When half-Heusler GdAuPb is calculated with r2SCAN meta-GGA, the sunlight absorbed by an opaque piece is 48 %, the daylight through a 10 nm film is 21 % and the mean interband ε2 from 800 to 2500 nm is 19.
We ran r2SCAN meta-GGA on antiperovskite Sc3InC (space group Pm-3m, #221) and found that its sunlight absorbed by an opaque piece is 54 %, its daylight through a 10 nm film is 24 % and its mean interband ε2 from 800 to 2500 nm is 17.
We ran r2SCAN meta-GGA on AcPaPt2Ge2 (space group P-3m1, #164) and found that its sunlight absorbed by an opaque piece is 50 %, its daylight through a 10 nm film is 28 %, its width of hyperbolic range is 0.00 eV and its mean interband ε2 from 800 to 2500 nm is 29.
We ran r2SCAN+rVV10 on rock-salt europium(II) telluride and found that its sunlight absorbed by an opaque piece is 78 %, its daylight through a 10 nm film is 75 % and its mean interband ε2 from 800 to 2500 nm is 5.0.